DFT results

## tetragonal LiRaZr2F11 (#87)
r2SCAN results
unit cell volume: 777.6 Å³
number of atoms in the cell: 60

## Ti3SnO8 (Immm)
HSE06 results
unit cell volume (24 atoms): 257.6 Å³